| Compound | Symmetry | Case | Method | Remark | Result |
|---|---|---|---|---|---|
| ML h-BN supported on PtTe | - | - | r2SCAN+rVV10 | - | unrelaxed work of separation 0.265 J/m²; spacing 3.607 Å; work function of the contact 4.761 eV; change of vacuum level on adding the sheet -0.230 eV |
| CaPd2Ge2 | I4/mmm | - | DFT-r2SCAN | - | wavelength (dip in reflectance) 440 nm; reflectance (dip in reflectance) 34 % |
| VW2Mo5 | I4/mmm | - | DFT-r2SCAN | - | unscreened plasma energy of free electrons 7.62 eV; lowest plasmon 10.84 eV; plasmonic quality −ε1/ε2 at 633 nm 0.09; sunlight absorbed by an opaque piece 35 %; daylight through a 10 nm film 16 %; width of hyperbolic range 0.00 eV |
| CuGaSeTe | I212121 | - | DFT-PBEsol | - | volume 24 Å³ per atom |
| Ba4LaZr3O12 | Im-3m | - | DFT-r2SCAN | - | states at the Fermi level 0.23 per eV per atom |
| monoclinic hafnia | P21/c | niobium at the hafnium position paired with a fluorine interstitial | DFT-HSE06 | Nb_Hf–F_i can rearrange into a lower defect | transition level above valence band (+1/0) 1.01 eV; transition level below conduction band (+1/0) 4.68 eV; transition level above valence band (0/-1) 3.95 eV; transition level below conduction band (0/-1) 1.74 eV; transition level above valence band (-1/-2) 4.66 eV; transition level below conduction band (-1/-2) 1.03 eV |
| Ca6Ag5Bi | Immm | - | DFT-r2SCAN | - | unscreened plasma energy of free electrons 3.60 eV; least unscreened plasma energy over polarisations 2.98 eV; lowest plasmon 10.25 eV; plasmonic quality −ε1/ε2 at 633 nm 0.37; sunlight absorbed by an opaque piece 39 %; daylight through a 10 nm film 39 % |
| NaScTi2O6 | P21/m | - | PBE0, of the electrons alone, at long wavelengths | - | birefringence 0.404; refractive index 1.871 |